Q: What does r2SCAN and r2SCAN+rVV10 give for Ba2YInTe5 [Cmc21, No. 36] (remark: signs depend on the cell's orientation)?
A: The electrons' part of the Pockels coefficient (r13) is 4.26 pm/V, the electrons' part of the Pockels coefficient (r51) is 4.40 pm/V, the electrons' part of the Pockels coefficient (r23) is -1.23 pm/V, the electrons' part of the Pockels coefficient (r42) is -1.13 pm/V and the electrons' part of the Pockels coefficient (r33) is -0.36 pm/V.

Q: What does r2SCAN + SOC give for hole transport in PbTi2O6 [C2/m, No. 12] (remark: The undoped crystal's own electrons and holes change the coefficient by 10 μV/K or more up to 10¹⁸ per cm³ at 900 K, and the second set's often at heavier doping and lower temperature too. Those values hang on the gap, and on giving electrons and holes the same relaxation time. r2SCAN usually makes a gap too narrow. HSE06 gives these bands a gap of 2.24 eV)?
A: The Seebeck coefficient at 300 K (doping 1e+18 per cm³) is 714 μV/K, the Seebeck coefficient at 300 K (doping 1e+19 per cm³) is 515 μV/K, the Seebeck coefficient at 300 K (doping 1e+20 per cm³) is 318 μV/K and the Seebeck coefficient at 300 K (doping 1e+21 per cm³) is 131 μV/K.

Q: What does r2SCAN meta-GGA give for CsCl-type AuZn?
A: The strongest Raman line efficiency is 0 ×10⁻⁹ per cm per sr and the total Raman efficiency is 0 ×10⁻⁹ per cm per sr.

Task: estimate the r2SCAN with HSE06 band edges result for N vacancy in Ca4SiN4 [P21/c] (site 4e at 0.4 0.53 0.6) (remark: further charges may be stable).
Answer: zero phonon line (electron capture at charge +2) 1.28 eV, relaxation energy (electron capture at charge +2) 0.46 eV, mean phonon energy (electron capture at charge +2) 47 meV, lower bound on the Huang Rhys factor (electron capture at charge +2) 9.7, classical barrier to nonradiative capture (electron capture at charge +2) 0.37 eV and emission peak if radiative (electron capture at charge +2) 0.82 eV

Q: What does r2SCAN meta-GGA give for Li2PuGeSe4 [P2/m, No. 10]?
A: The mean electron mass is 8.50 m_e.

Task: estimate the r2SCAN meta-GGA result for La2FeZnN [P4/mmm, No. 123].
Answer: colour CIELAB (L*) 77, colour CIELAB (a*) 0.00, colour CIELAB (b*) -2 and colour CIELAB (C*) 2

Task: estimate the r2SCAN meta-GGA result for Li2Cu2PuS4 [C2/m, No. 12].
Answer: field gradient Vzz (Li) 0.172 ×10²¹ V/m², field gradient's asymmetry (Li) 0.19, quadrupole coupling size (Li) 0.166 MHz, highest NQR line (Li) 0.084 MHz, field gradient Vzz (Cu) -0.23 ×10²¹ V/m² and field gradient's asymmetry (Cu) 0.60

Task: estimate the r2SCAN meta-GGA result for TaFeRh2 [P4/mmm, No. 123].
Answer: permittivity at 633 nm (ε1) 22 and permittivity at 633 nm (ε2) 37